Calculated properties

| crystal | symmetry | theory | result |
|---|---|---|---|
| Pt2CuAl | Cmmm | DFT (LDA) | density of states within about 0.2 eV of the Fermi level 0.287 states/eV per atom; mean Fermi velocity 7.774 10⁵ m/s; energy relative to the I4/mmm structure 52.26 meV/atom |
| TiNiGe half-Heusler | - | DFT-r2SCAN | mean phonon frequency (Ti) 250 cm-1; mean phonon frequency (Ni) 227 cm-1; mean phonon frequency (Ge) 196 cm-1 |